- ScNi2RuB (space group P4/mmm): r2SCAN formation energy from the elements -0.51 eV/atom
- a-Sb21Ag15Te56Se8: r2SCAN+rVV10 (remark: a learned potential made the glass) mass density (ρ) 6.28 g/cm^3
- Sr3CuZn3 (space group Imm2): r2SCAN mean E_vac for a set of vacancies 0.90 eV
- Cs3Pb4F12 (space group Im-3m): r2SCAN total DOS at the Fermi energy calculated with SOC 0.15 per eV per atom
- RbZnSb (space group P-6m2): r2SCAN+rVV10 E_hull 5 meV atom⁻¹, cohesion energy 2.26 eV/atom, calculated density 4.58 g/cm^3, DFT+SOC formation energy -0.486 eV/atom
- MgCdGe2As4 (space group I-4), (102)-oriented surface: r2SCAN+rVV10 surface energy per unit area 0.77 J/m^2
- Cu3Fe4(PO4)6 (space group P-1): r2SCAN+U elastic stiffness constant C24 21.9 GPa, elastic stiffness constant C25 -3.5 GPa, elastic stiffness constant C26 -5.1 GPa, elastic stiffness constant C34 -4.3 GPa, elastic stiffness constant C35 -13.9 GPa, elastic stiffness constant C36 10.2 GPa
- MgIn2GeN4 (space group I-42m): HSE06 theoretical band-gap energy 1.99 eV
- Ta2WMoSe8 (space group P-6m2): HSE06+D3(BJ) D(E) averaged from about 0.4 eV below to about 0.4 eV above E_F 0.298 states/eV per atom
- C2/m Ni3Sn4(001)/Pm-3m Mg3NF3(100): r2SCAN+rVV10 minimum atom–atom distance between film and substrate 2.32 Å, interface dipole 1.36 eV
- AgInGa4Te8 (space group C2), holes: HSE06 with spin–orbit coupling maximum power factor divided by relaxation time at 300 K 6.2 ×10¹⁰ W/(m K² s), maximum power factor divided by relaxation time at 600 K 18 ×10¹⁰ W/(m K² s), maximum power factor divided by relaxation time at 900 K 26 ×10¹⁰ W/(m K² s)
- AgHg2GaS4 (space group I-42m), biaxially strained by +1% in the (001) plane: r2SCAN lowest q = 0 optical phonon frequency ν_opt (minus sign if imaginary) 25.19 1/cm
- Zr4Sn2CN (space group P-3m1): HSE06 D(E) averaged from about 0.4 eV below to about 0.4 eV above E_F 0.331 states/eV per atom
- MgH4C4O6 (space group C2/c): r2SCAN maximum polar-mode LO frequency ω_LO 3311 1/cm
- CaErInCl6 (space group P-31c): r2SCAN+rVV10 (remark: 4f levels left out) E_hull 29 meV atom⁻¹, calculated density 3.23 g/cm^3
- Lu6Si4O17 (space group P2/c): r2SCAN elastic stiffness constant C11 230 GPa, elastic stiffness constant C12 94.6 GPa, elastic stiffness constant C13 114 GPa, elastic stiffness constant C22 265 GPa, elastic stiffness constant C23 62.6 GPa, elastic stiffness constant C33 175 GPa